Simulation summary

Q: What does r²SCAN+rVV10 give for C9H9ClN4O in P-1?
A: The hole eff. mass (b direction) is 3.6 m₀ and the valence-band hole effective mass at an angle of 4° to a is 23 m₀.

Task: estimate the r²SCAN+U result for NaMnGe$_{2}$O$_{6}$ in C2/c.
Answer: hole mass 6° off the ab-plane normal 1.6 m₀, hole eff. mass (b direction) 14 m₀ and valence-band hole effective mass at an angle of 6° to a 18 m₀

Task: estimate the r²SCAN+rVV10 result for C7H6CoN4 in C2/c.
Answer: hole effective mass along a 3.1 m₀ and hole eff. mass (b direction) 13 m₀

Task: estimate the r2SCAN result for Rb2BaOs2O7 in I4/mmm.
Answer: in-plane (ab) hole effective mass 2.8 m₀

Q: What does r2SCAN give for Al$_{10}$Si$_{2}$O$_{19}$ in Pm?
A: The hole eff. mass (b direction) is 9.8 m₀.

Q: What does r²SCAN+rVV10 give for C12H18Cl2N2PdS in P-1?
A: The hole effective mass along a direction 18° from [110] is 5.2 m₀, the hole effective mass along a direction 2° from [1$\bar{1}$0] is 5.9 m₀ and the hole mass 18° off the ab-plane normal is 11 m₀.

Task: estimate the r²SCAN+U result for Pb$_{2}$CrUO$_{6}$ in C2/m.
Answer: valence-band hole effective mass at an angle of 2° to a 13 m₀ and hole eff. mass (b direction) 16 m₀

Q: What does r²SCAN+rVV10 give for CsLiSnCl$_{6}$ in P312?
A: The in-plane (ab) hole effective mass is 6.6 m₀ and the hole effective mass along c is 40 m₀.

Task: estimate the r2SCAN result for Cs2YbF5 in C2/m.
Answer: hole eff. mass (b direction) 46 m₀

Task: estimate the r²SCAN+U result for Li$_{2}$CoF$_{4}$ in C2/m.
Answer: hole eff. mass (b direction) 4.4 m₀

Q: What does r²SCAN+rVV10 give for NaTl$_{3}$Np$_{2}$S$_{6}$ in C2/m?
A: The hole effective mass m$_{h}$* at 7° from [001] is 0.56 m₀, the hole eff. mass (b direction) is 1.8 m₀ and the hole effective mass at 7° from the normal to the bc plane is 3.4 m₀.

Task: estimate the r²SCAN+rVV10 result for GdHICl in P63mc.
Answer: in-plane (ab) hole effective mass 1.3 m₀ and hole effective mass along c 6.5 m₀

Task: estimate the r2SCAN result for CsBiCr$_{2}$O$_{8}$ in P$\bar{3}$.
Answer: in-plane (ab) hole effective mass 5.6 m₀ and hole effective mass along c 9.4 m₀

Task: estimate the r2SCAN result for CaTeO$_{3}$ (calcium tellurite) in Pnma.
Answer: hole effective mass along a 0.95 m₀, hole effective mass along c 1.2 m₀ and hole eff. mass (b direction) 9.6 m₀

Q: What does r²SCAN+rVV10 give for Na$_{4}$NdSm$_{3}$Se$_{8}$ in R$\bar{3}$m?
A: The in-plane (ab) hole effective mass is 1.1 m₀ and the hole effective mass along c is 0.97 m₀.

Task: estimate the r²SCAN+rVV10 result for CsMgZnCl$_{5}$ in C2/c.
Answer: hole effective mass along a direction 11° from [101] 2.8 m₀, hole eff. mass (b direction) 5.4 m₀ and hole effective mass along a direction 13° from [10$\bar{1}$] 9.3 m₀

Task: estimate the r²SCAN+rVV10 result for HgNpGeI$_{6}$ in P312.
Answer: in-plane (ab) hole effective mass 1.6 m₀ and hole effective mass along c 1.2 m₀

Task: estimate the r2SCAN result for Na2Sc2NpS6 in C2/m.
Answer: hole effective mass along a 3.9 m₀ and hole eff. mass (b direction) 14 m₀

Task: estimate the r²SCAN+rVV10 result for C$_{10}$H$_{22}$O$_{2}$Sn in P$\bar{1}$.
Answer: hole effective mass along a 1.1 m₀ and hole effective mass m$_{h}$* at 8° from [001] 37 m₀

Task: estimate the r2SCAN result for Y$_{11}$Ta$_{5}$O$_{28}$ in Pm.
Answer: hole eff. mass (b direction) 1.1 m₀, hole effective mass along a 7.1 m₀ and hole effective mass along c 39 m₀

Q: What does r²SCAN+rVV10 give for KLiHgSe2 in C2/m?
A: The hole eff. mass (b direction) is 0.83 m₀, the hole effective mass along a is 0.86 m₀ and the out-of-plane hole effective mass (⊥ ab) is 5.0 m₀.

Task: estimate the r²SCAN+rVV10 result for MoSeS (molybdenum sulfide selenide) in P$\bar{6}$m2.
Answer: in-plane (ab) hole effective mass 0.76 m₀ and hole effective mass along c 1.0 m₀

Q: What does r²SCAN+U give for Mn$_{2}$ZrWO$_{8}$ in Cmmm?
A: The hole eff. mass (b direction) is 0.64 m₀, the hole effective mass along a is 4.8 m₀ and the hole effective mass along c is 5.4 m₀.

Q: What does r²SCAN+rVV10 give for GeAs$_{2}$Te$_{4}$ in Pnma?
A: The hole eff. mass (b direction) is 0.31 m₀, the hole effective mass along c is 0.86 m₀ and the hole effective mass along a is 1.1 m₀.

Q: What does r²SCAN+rVV10 give for Cs$_{2}$Ag$_{2}$SrBr$_{6}$ in C2/m?
A: The hole eff. mass (b direction) is 0.81 m₀, the hole effective mass along a direction 3° from [10$\bar{1}$] is 1.4 m₀ and the hole mass 23° off the ab-plane normal is 6.5 m₀.

Task: estimate the r²SCAN+rVV10 result for Bi$_{4}$SnTe$_{7}$ in P$\bar{3}$m1.
Answer: in-plane (ab) hole effective mass 0.28 m₀ and hole effective mass along c 0.49 m₀

Task: estimate the r²SCAN+U result for La$_{3}$MnGa$_{5}$O$_{14}$ in P321.
Answer: in-plane (ab) hole effective mass 12 m₀ and hole effective mass along c 17 m₀

Q: What does r2SCAN give for BaZnZr2N4 in Cmcm?
A: The hole effective mass along c is 1.2 m₀, the hole effective mass along a is 1.2 m₀ and the hole eff. mass (b direction) is 2.9 m₀.

Q: What does r²SCAN+rVV10 give for C13H12F3IN2 in P-1?
A: The hole effective mass along a direction 12° from [01$\bar{1}$] is 10 m₀ and the valence-band hole effective mass at an angle of 14° to a is 21 m₀.

Task: estimate the r²SCAN+rVV10 result for CoTa2S6 in C2/m.
Answer: hole eff. mass (b direction) 0.20 m₀ and hole mass 11° off the ab-plane normal 3.7 m₀

Q: What does r2SCAN give for Na$_{6}$CdO$_{4}$ in P4$_{2}$/nmc?
A: The in-plane (ab) hole effective mass is 8.7 m₀ and the hole effective mass along c is 16 m₀.

Q: What does r²SCAN+rVV10 give for ordered Sr$_{2.5}$Ca$_{0.5}$Sb$_{2}$ in C2/m?
A: The hole effective mass along c is 0.12 m₀ and the hole eff. mass (b direction) is 0.87 m₀.